Simulation summary

Calculations on cubic TiFe4Zn intermetallic [F-43m] (+1.6% biaxial strain in (110), no Poisson relaxation) with PBEsol+DMFT yield an electronic specific heat coefficient C_el/T of 78.90 mJ/(mol K²).